Computed values

## La2IrPt [Amm2, no. 38]
r²SCAN results
shortest Ir–Pt distance: 2.97 Å
shortest La–Ir distance: 2.98 Å

## Nb5Rh [Cmmm]
r²SCAN results
closest Nb–Nb contact distance: 2.77 Å
shortest Nb–Rh distance: 2.78 Å

## ScHCl [R-3m, no. 166]
r2SCAN+rVV10 results
shortest Sc–H distance: 2.00 Å
shortest Sc–Cl distance: 2.57 Å

## BiScIn2O6 [R3]
r²SCAN results
shortest In–O distance: 2.12 Å
shortest Sc–O distance: 2.12 Å
shortest Bi–O distance: 2.31 Å